First-principles data

AgHg$_{2}$AlTe$_{4}$ (I$\bar{4}$2m) by derived from AMSET without the carriers' screening of phonons (r2SCAN's bands fitted to HSE06's, with spin-orbit coupling), and from the phonons' Boltzmann equation (r2SCAN+rVV10) => peak figure of merit with electrons at 600 K for the lattice scaled from 300 K 0.57
ZnAl2GeSb4 (I-42m), temperature: 300 by derived from AMSET without the carriers' screening of phonons (r2SCAN's bands fitted to HSE06's, with spin-orbit coupling), and from the phonons' Boltzmann equation (r2SCAN) => peak figure of merit with electrons at 600 K for the lattice scaled from 300 K 0.21